Computed values

Ca2ClMnO3 in P4/nmm, No. 129 / r²SCAN+U+rVV10 / energy above the ground-state hull 33 meV per atom / density ρ 3.68 g/cm3
Ta3N5(023) (Cmcm) with a MgTi2O5(023) (Cmcm) overlayer / r²SCAN+rVV10 with HSE06 band edges / barrier height for holes going from the film to the substrate -1.91 eV / barrier height for electrons going from the substrate to the film 0.30 eV
B14H3N15Na2O4P2 in P-1, No. 2 / r²SCAN+rVV10 / volume per atom 10.3 Å3/atom
S3TeZr2 in C2/m, No. 12 / r²SCAN+rVV10 shifted to the HSE06 gap / theoretical onset energy in excess of the band gap Eg 0.52 eV / energy at which direct absorption first reaches 10 per micrometre 1.21 eV / direct absorption coefficient at 589 nm 31 per μm / limiting efficiency of a 0.5-micrometre-thick solar cell based on the direct absorption spectrum 9.0 %
Pd2SnY in P6_3/mmc, No. 194 / PBEsol / N(E) within ~0.4 eV of EF 0.496 states/eV per atom
CoCuO4 in I41md, on the lattice of IrCuO4 / PBEsol / elastic stiffness coefficient c13 53.21 GPa / elastic stiffness coefficient c33 170.9 GPa / elastic stiffness coefficient c44 38.96 GPa / largest local spin magnetic moment μ_spin 1.001 μ_B / Poisson's ratio (Voigt–Reuss–Hill average) 0.268 / vL (polycrystal) 5.478 km/s
amorphous Si28.2Y6.2O65.6 / r²SCAN+rVV10 (remark: a learned potential made the glass; this method failed its lab check; its conductivities tend to be low) / AF thermal conductivity at 100 K 0.414 W/m·K / AF thermal conductivity at 150 K 0.564 W/m·K / AF thermal conductivity at 200 K 0.669 W/m·K / AF thermal conductivity at 250 K 0.745 W/m·K / AF thermal conductivity at 400 K 0.882 W/m·K / AF thermal conductivity at 500 K 0.933 W/m·K
Hg3S4Zn in P-43m, No. 215 / G0W0 from r²SCAN / theoretical Eg,dir − Eg (G0W0, no excitonic effects) 0.00 eV
YSc2MgPd4 in R-3m / r²SCAN / mean imaginary dielectric constant ε₂ due to interband transitions at wavelengths of 800 to 2500 nm 26
potassium hexafluorotitanate (K2TiF6) in P-3m1, No. 164, valence-band holes / HSE06+SOC (remark: The holes are so heavy that they may hop rather than move in bands, which the calculation assumes) / 300 K Seebeck coefficient when doped to 1e+18 carriers per cubic centimeter 863 μV/K / 300 K Seebeck coefficient when doped to 1e+19 carriers per cubic centimeter 665 μV/K / 300 K Seebeck coefficient when doped to 1e+20 carriers per cubic centimeter 466 μV/K / 300 K Seebeck coefficient when doped to 1e+21 carriers per cubic centimeter 268 μV/K
PbSi8C in R3m / HSE06 (remark: doubtful) / N(E) within ~0.2 eV of EF 0.092 states/eV per atom
CLu2N2O2 in P6_3/mmc, No. 194 / PBEsol / volume per atom 13.0 Å3/atom
C8H24F6N7NiP in P-1, No. 2 / r²SCAN+rVV10 / electron mass parallel to the a-axis 5.8 m₀
Al12Nb3Ta in P2/m, No. 10, neutral Ta-on-Al antisite defect (site 3 of 6), supercell size: 32 atoms / HSE06 / N(E) within ~0.4 eV of EF 0.206 states/eV per atom
rhombohedral Al4C3 in R-3m / HSE06's gap, shifted by Allen-Heine-Cardona theory (r²SCAN) and a learned potential's expansion (of a structure that only it relaxed) / band gap energy Eg at T = 300 K (phonons calculated with r2SCAN) 1.85 eV
AlSb(110) (F-43m) covered by Al2O3(100) (C2/m) / r²SCAN+rVV10 / ideal work of separation (W_sep) 0.219 J m⁻² / shortest interatomic distance across the interface 3.35 angstrom / interface dipole potential 0.0767 eV
Au3BiSb2Sn6 in C2/m, No. 12 / r²SCAN / volume per atom 26.1 Å3/atom
CdSnF6 in R-3 / r²SCAN shifted to the HSE06 gap / n∞ 1.47 / high-frequency relative permittivity 2.15 / refractive index n (λ = 589 nm) 1.48 / birefringence Δn at long wavelengths 0.005 / optical anisotropy Δn (589 nm) 0.005 / V-number 74
AlRh8 in I4/mmm, No. 139 / r²SCAN / resistivity × MFP, worst axis 8.61 ×10⁻¹⁶ Ω m² / spin polarization P of the electric current 25 %
Pt3Rh3Zn2 in Pmmm, No. 47 / r²SCAN / L* 89 / a* -1 / b* 9 / metric chroma C*ab 9
CdHg2Zn2Te5 in R3m / DD-r²SCANH+SOC / theoretical band-gap energy 0.65 eV
AgCaGe2Pt in F222, No. 22, keeping the SrPtAgGe2 lattice / HSE06 / frequency of the lowest Γ-point optical mode (negative values denote imaginary frequencies) 35.29 cm⁻¹
Cl6GdTb in C2, No. 5 / r²SCAN+rVV10 shifted to the HSE06 gap (remark: 4f levels left out) / energy at which direct absorption first reaches 1 per micrometre 6.05 eV / theoretical onset energy in excess of the band gap Eg 0.32 eV / energy at which direct absorption first reaches 10 per micrometre 7.02 eV / direct absorption coefficient at 589 nm 0.00 per μm / limiting efficiency of a 0.5-micrometre-thick solar cell based on the direct absorption spectrum 0.0 %
Si(111) (Fd-3m) covered by Nd2O2S(0001) (P-3m1), coincidence cell 2 / r²SCAN+rVV10 / shortest interatomic distance across the interface 1.69 angstrom
FeGa2Hf6 in P-62m, No. 189 / r²SCAN / resistivity × MFP, worst axis 31.1 ×10⁻¹⁶ Ω m²
Ga4GeSb2Te in I-42m, No. 121 / HSE06+D3 / volume per atom 26.6 Å3/atom
La4S3SeTe3 in C2, No. 5 / r²SCAN+SOC / formation energy -2.10 eV per atom
F2Ge2Ho3LiO8 in C2/c, No. 15 / r²SCAN (remark: 4f levels left out) / energy above the ground-state hull 7 meV per atom / density ρ 6.97 g/cm3
C10H12Cl2CuO6 in C2/c, No. 15 / r²SCAN+rVV10 / electron effective mass along b 1.3 m₀ / conduction-band effective mass along c 9.5 m₀
Ru6Sc5Ti in Immm, No. 71 / r²SCAN / formation energy -0.61 eV per atom
TaP(101) (I4_1md) covered by LaB6(111) (Pm-3m) / r²SCAN+rVV10 / ideal work of separation (W_sep) 1.85 J m⁻² / shortest interatomic distance across the interface 1.94 angstrom / work function of the film minus that of the substrate -0.79 eV
CaInMoF6 in P-31c / r²SCAN+U / calcium electric field gradient (Vzz) 2.82 ×10²¹ V/m² / EFG asymmetry parameter η at the Ca site 0.00 / Ca quadrupolar coupling magnitude 2.78 MHz / highest-frequency Ca NQR line 0.596 MHz / indium electric field gradient (Vzz) -0.82 ×10²¹ V/m² / EFG asymmetry parameter η at the In site 0.00